- orthorhombic titanium vanadium oxide TiVO₄ (Cmmm): PET-OMat-S (machine-learned potential) cell volume (12 atoms) 126.1 Å³
- Au20Te3S7 (P2): HSEsol cell volume (30 atoms) 754.8 Å³
- rhombohedral AgF₂H (R3̄m): PET-OMat-S (machine-learned potential) cell volume (hexagonal axes, Z = 3) 178.5 Å³, volume per atom 14.88 Å³
- orthorhombic magnesium nickel oxide Mg₂NiO₄ (Cmmm): r2SCAN+U cell volume 139.9 Å³, number of atoms in the cell 14
- tetragonal La₁₀OSe₁₄ (I4₁/acd): DFT-PBEsol cell volume 5172 Å³, number of formula units Z 8, volume per atom 25.86 Å³
- VW2GeSi5 (Fmm2): DFT-PBEsol cell volume (Z = 4) 481.3 Å³
- tetragonal lithium vanadium oxide Li₃VO₄ (I4̄2m): optB86b-vdW cell volume 170.4 Å³, number of atoms in the cell 16
- cubic intermetallic ReMn₂Ga (Fm3̄m): DFT-PBEsol cell volume 193.6 Å³, number of atoms in the cell 16
- monoclinic Ba₃PAt₂ (C2/m): r2SCAN+rVV10 cell volume (Z = 4) 1007 Å³, volume per atom 41.97 Å³
- tetragonal yttrium ruthenium silicide YRu₂Si₂ (I4/mmm): DFT-r2SCAN cell volume 165.5 Å³, number of formula units Z 2
- tetragonal intermetallic Rh₃Ag (P4/mmm): DFT-PBE cell volume 59.63 Å³, number of formula units Z 1, volume per atom 14.91 Å³
- tetragonal manganese hydride Mn₄H₃ (P4̄2m): DFT-r2SCAN cell volume (Z = 1) 67.69 Å³
- ZrSn2S4Se2 (P3m1): HSE06+D3(BJ) cell volume (Z = 1) 202.1 Å³, volume per atom 22.45 Å³
- tetragonal Ga₂SbBi (I4̄2d): DFT-PBE cell volume 507.4 Å³, number of atoms in the cell 16, volume per atom 31.71 Å³
- orthorhombic praseodymium iron silicide PrFeSi₂ (Cmcm): DFT-r2SCAN cell volume (Z = 4) 289.0 Å³
- monoclinic lead oxide Pb₂O₃ (P2₁/c): DFT-r2SCAN cell volume 312.6 Å³, number of formula units Z 4
- antiperovskite Ti₃InC (Pm3̄m): DFT-PBEsol cell volume 74.08 Å³, number of atoms in the cell 5
- orthorhombic rubidium gallium aluminum selenide Rb₂GaAlSe₄ (Fddd): r2SCAN+rVV10 cell volume 1983 Å³, number of formula units Z 8
- Mg3TiCoRh3 (I212121): MACE-MPA-0 (machine-learned potential) cell volume (Z = 4) 470.9 Å³
- hexagonal intermetallic RuBe₂ (P6̄2m): DFT-PBE cell volume (9 atoms) 86.58 Å³
- tetragonal scandium silicide ScSi₂ (I4/mmm): PET-OMat-S (machine-learned potential) cell volume 99.83 Å³, number of formula units Z 2
- hexagonal intermetallic Ni₂Ga (P6₃/mmc): DFT-r2SCAN cell volume (6 atoms) 68.70 Å³
- monoclinic WPtS₂Se₂ (C2/m): r2SCAN+rVV10 cell volume 243.5 Å³, number of atoms in the cell 12
- MgCdTe2 (Amm2): r2SCAN0 cell volume 551.5 Å³, number of formula units Z 4